AgCuAl (P2₁/m) was studied in PBEsol, where its unit cell volume (Z = 2) equals 85.44 Å³. SrCaRuH₆ (F4̄3m) was studied in LDA, where its volume of the unit cell equals 382.0 Å³ and its number of atoms in the cell equals 36.